Computed values

| Compound | Space group | Functional | Theoretical fundamental gap from G0W0 without electron–hole interaction [eV] |
|---|---|---|---|
| Pb4Lu2O7 | Iba2 | G₀W₀@r2SCAN, before the exciton | 3.87 |